LuBi₂ (Cmce) by MACE-MPA-0 (machine-learned potential) => conventional cell volume 712.8 Å³, number of atoms in the cell 24
Pd₂PbBi (Cm) by r2SCAN meta-GGA => unit cell volume 338.7 Å³, number of atoms in the cell 16
Ba₄Cu₃Al (Pmm2) by r2SCAN meta-GGA => volume of the unit cell (8 atoms) 264.2 Å³, volume per atom 33.03 Å³
MgV₂(PO₄)₂(OH)₂ (P1̄) by r²SCAN+U => unit cell volume 177.1 Å³, number of formula units Z 1
Sr₂Ir (Fm3̄m) by r²SCAN+rVV10 => unit cell volume (12 atoms) 368.4 Å³
Cr₄O₅ (I4̄m2) by r2SCAN meta-GGA => unit cell volume (18 atoms) 188.6 Å³, volume per atom 10.48 Å³
Ba₂TiMoO₆ (P4/mmm) by CHGNet 0.3.0 (machine-learned potential) => unit cell volume (10 atoms) 137.5 Å³, volume per atom 13.75 Å³
ordered Ba₀.₅Sr₀.₂₅Ca₀.₂₅Te (P2/m) by r2SCAN meta-GGA => volume of the unit cell (8 atoms) 315.7 Å³
hexagonal ScRuSi by r2SCAN meta-GGA => cell volume 138.2 Å³, number of atoms in the cell 9, volume per atom 15.35 Å³
Ca2Rh4AlSi3 (P-4m2) by r2SCAN meta-GGA => conventional cell volume 168.2 Å³, number of formula units Z 1
Cu4TiS4 (I-42m) by MACE-MPA-0 (machine-learned potential) => conventional cell volume 315.9 Å³, number of atoms in the cell 18
Ra2MgMoO6 (R-3m) by r²SCAN+rVV10 => volume of the conventional unit cell (hexagonal axes, Z = 6) 854.4 Å³
Ba₂H₂AtCl (P4mm) by SCAN+rVV10 => cell volume 165.8 Å³, number of atoms in the cell 6
LiBi6Se8 (R-3) by GGA-PBEsol => unit cell volume (hexagonal axes, 45 atoms) 1221 Å³, volume per atom 27.14 Å³
V₆CuNi (Pm3̄) by DFT-LDA => volume of the conventional unit cell (Z = 1) 96.61 Å³
thallous selenide (P3̄m1) by r2SCAN meta-GGA => unit-cell volume (Z = 1) 99.83 Å³, volume per atom 33.28 Å³
MnPd₂Cu (Fm3̄m) by GGA-PBEsol => unit cell volume 217.5 Å³, number of formula units Z 4
ordered AlSb₀.₂₅As₀.₇₅ (P4̄3m) by GGA-PBEsol => cell volume (8 atoms) 195.5 Å³
CdHg2S2Se (Cmc21) by Stillinger-Weber (force field) => unit-cell volume 623.1 Å³, number of formula units Z 4
CaNiGe3 (Cmmm) by r2SCAN meta-GGA => conventional cell volume (Z = 4) 368.2 Å³
CuAlGeS₄ (I4̄) by r2SCAN meta-GGA => unit-cell volume 285.7 Å³, number of formula units Z 2, volume per atom 20.41 Å³
HgSnBi₂ (R3m) by r²SCAN+rVV10 => unit cell volume (hexagonal axes) 454.1 Å³, number of formula units Z 3, volume per atom 37.84 Å³
thorium diselenide (P3̄m1) by r²SCAN+rVV10 => unit cell volume (3 atoms) 99.81 Å³
ordered Mg₀.₂₅Cd₀.₇₅Se₀.₂₅Te₀.₇₅ (R3m) by GGA-PBEsol => unit cell volume (hexagonal axes, 24 atoms) 773.4 Å³
ordered ZnS₀.₅Se₀.₅ (Cm) by GGA-PBEsol => volume of the unit cell 332.7 Å³, number of atoms in the cell 16
KTaTe3 (P63/mmc) by r²SCAN+rVV10 => unit cell volume (10 atoms) 332.5 Å³
Ba3SrCa2W2O12 (P1) by r²SCAN+rVV10 => cell volume V 289.0 Å³, number of formula units Z 1
indium(I) iodide (Fm3̄m) by WC => conventional cell volume (Z = 4) 312.7 Å³
Li₆Zr₆HCl₁₈ (P1) by r2SCAN meta-GGA => volume of the conventional unit cell 658.1 Å³, number of atoms in the cell 31, volume per atom 21.23 Å³
Nb₄TaN₅ (R3̄m) by PET-OMat-S (machine-learned potential) => unit-cell volume (hexagonal axes) 331.0 Å³, number of formula units Z 3
Ga₅AlAs₆ (Cm) by GFN1-xTB (tight binding) => unit cell volume 567.7 Å³, number of formula units Z 2, volume per atom 23.66 Å³
Y3Ga3Ir2O12 (Ia-3d) by r2SCAN meta-GGA => cell volume (160 atoms) 1907 Å³